Q: What does r2SCAN+U give for YNi(SO4)(OH)3 (Pnma)?
A: The principal EFG component Vzz at the S site is -1.02 ×10²¹ V/m², the sulfur electric field gradient (EFG) asymmetry parameter is 0.41, the abs(CQ) for S is 1.71 MHz and the maximum sulfur nuclear quadrupole resonance (NQR) frequency is 0.882 MHz.

Q: What does r2SCAN meta-GGA give for CoZrGe (#129)?
A: The principal EFG component Vzz at the Zr site is -1.89 ×10²¹ V/m², the zirconium electric field gradient (EFG) asymmetry parameter is 0.00, the abs(CQ) for Zr is 8.03 MHz, the maximum zirconium nuclear quadrupole resonance (NQR) frequency is 2.41 MHz, the principal EFG component Vzz at the Co site is -2.73 ×10²¹ V/m² and the cobalt electric field gradient (EFG) asymmetry parameter is 0.00.

Q: What does r2SCAN+rVV10 give for Y5ZnBi2 (Pnma)?
A: The principal EFG component Vzz at the Zn site is 2.02 ×10²¹ V/m², the zinc electric field gradient (EFG) asymmetry parameter is 0.22, the abs(CQ) for Zn is 5.95 MHz, the maximum zinc nuclear quadrupole resonance (NQR) frequency is 1.77 MHz, the principal EFG component Vzz at the Bi site is 10.1 ×10²¹ V/m² and the bismuth electric field gradient (EFG) asymmetry parameter is 0.78.

Task: estimate the r2SCAN+U result for CoFe3V2P6O24 (#1).
Answer: principal EFG component Vzz at the Co site -17.2 ×10²¹ V/m², cobalt electric field gradient (EFG) asymmetry parameter 0.85, abs(CQ) for Co 174 MHz and maximum cobalt nuclear quadrupole resonance (NQR) frequency 34.5 MHz

Task: estimate the r2SCAN+rVV10 result for Gd2CI2 (P-3m1).
Answer: principal EFG component Vzz at the Gd site 1.67 ×10²¹ V/m², gadolinium electric field gradient (EFG) asymmetry parameter 0.21, abs(CQ) for Gd 51.4 MHz, maximum gadolinium nuclear quadrupole resonance (NQR) frequency 25.9 MHz, principal EFG component Vzz at the C site 0.184 ×10²¹ V/m² and carbon electric field gradient (EFG) asymmetry parameter 0.14

Q: What does r2SCAN meta-GGA give for Na2RbSbF6 (#146)?
A: The principal EFG component Vzz at the Rb site is 2.10 ×10²¹ V/m², the rubidium electric field gradient (EFG) asymmetry parameter is 0.00, the abs(CQ) for Rb is 6.79 MHz, the maximum rubidium nuclear quadrupole resonance (NQR) frequency is 3.40 MHz, the principal EFG component Vzz at the Sb site is -24.0 ×10²¹ V/m² and the antimony electric field gradient (EFG) asymmetry parameter is 0.00.

Q: What does r2SCAN+rVV10 give for KTiPSe5 (C2/m)?
A: The principal EFG component Vzz at the K site is -1.53 ×10²¹ V/m², the potassium electric field gradient (EFG) asymmetry parameter is 0.12, the abs(CQ) for K is 2.23 MHz, the maximum potassium nuclear quadrupole resonance (NQR) frequency is 1.12 MHz, the principal EFG component Vzz at the Ti site is -2.74 ×10²¹ V/m² and the titanium electric field gradient (EFG) asymmetry parameter is 0.36.

Task: estimate the r2SCAN+rVV10 result for BaOs2F12 (P-1).
Answer: principal EFG component Vzz at the Ba site 4.04 ×10²¹ V/m², barium electric field gradient (EFG) asymmetry parameter 0.54, abs(CQ) for Ba 23.1 MHz and maximum barium nuclear quadrupole resonance (NQR) frequency 12.1 MHz

Q: What does r2SCAN meta-GGA give for PtPrSb (#186)?
A: The principal EFG component Vzz at the Sb site is -7.24 ×10²¹ V/m², the antimony electric field gradient (EFG) asymmetry parameter is 0.00, the abs(CQ) for Sb is 95.0 MHz and the maximum antimony nuclear quadrupole resonance (NQR) frequency is 28.5 MHz.

Task: estimate the r2SCAN meta-GGA result for Pd2SrP2 (#123).
Answer: principal EFG component Vzz at the Sr site -2.01 ×10²¹ V/m², strontium electric field gradient (EFG) asymmetry parameter 0.00, abs(CQ) for Sr 14.8 MHz, maximum strontium nuclear quadrupole resonance (NQR) frequency 2.47 MHz, principal EFG component Vzz at the P site 7.52 ×10²¹ V/m² and phosphorus electric field gradient (EFG) asymmetry parameter 0.00

Q: What does r2SCAN+rVV10 give for SBr3AsF6 (#14)?
A: The principal EFG component Vzz at the As site is -1.18 ×10²¹ V/m², the arsenic electric field gradient (EFG) asymmetry parameter is 0.47, the abs(CQ) for As is 8.86 MHz, the maximum arsenic nuclear quadrupole resonance (NQR) frequency is 4.59 MHz, the principal EFG component Vzz at the S site is -15.3 ×10²¹ V/m² and the sulfur electric field gradient (EFG) asymmetry parameter is 0.05.

Task: estimate the r2SCAN meta-GGA result for Li13P4N10Cl3 (#225).
Answer: principal EFG component Vzz at the P site -5.62 ×10²¹ V/m², phosphorus electric field gradient (EFG) asymmetry parameter 0.00, principal EFG component Vzz at the Cl site -3.51 ×10²¹ V/m², chlorine electric field gradient (EFG) asymmetry parameter 0.00, abs(CQ) for Cl 6.94 MHz and maximum chlorine nuclear quadrupole resonance (NQR) frequency 3.47 MHz

Q: What does r2SCAN meta-GGA give for Sn2RhMg2 (#12)?
A: The principal EFG component Vzz at the Rh site is -3.35 ×10²¹ V/m² and the rhodium electric field gradient (EFG) asymmetry parameter is 0.03.

Q: What does r2SCAN meta-GGA give for GaRu3Sc2 (#166)?
A: The principal EFG component Vzz at the Sc site is -0.87 ×10²¹ V/m², the scandium electric field gradient (EFG) asymmetry parameter is 0.00, the abs(CQ) for Sc is 4.60 MHz, the maximum scandium nuclear quadrupole resonance (NQR) frequency is 0.987 MHz, the principal EFG component Vzz at the Ru site is -7.38 ×10²¹ V/m² and the ruthenium electric field gradient (EFG) asymmetry parameter is 0.71.

Task: estimate the r2SCAN+U result for NaPuCl6 (Fm-3m).
Answer: principal EFG component Vzz at the Na site 0.00 ×10²¹ V/m², principal EFG component Vzz at the Cl site 11.0 ×10²¹ V/m², chlorine electric field gradient (EFG) asymmetry parameter 0.00, abs(CQ) for Cl 21.7 MHz and maximum chlorine nuclear quadrupole resonance (NQR) frequency 10.8 MHz

Task: estimate the r2SCAN meta-GGA result for Nb3RuS6 (#182).
Answer: principal EFG component Vzz at the Ru site 3.69 ×10²¹ V/m², ruthenium electric field gradient (EFG) asymmetry parameter 0.00, abs(CQ) for Ru 41.0 MHz, maximum ruthenium nuclear quadrupole resonance (NQR) frequency 12.3 MHz, principal EFG component Vzz at the S site 4.80 ×10²¹ V/m² and sulfur electric field gradient (EFG) asymmetry parameter 0.17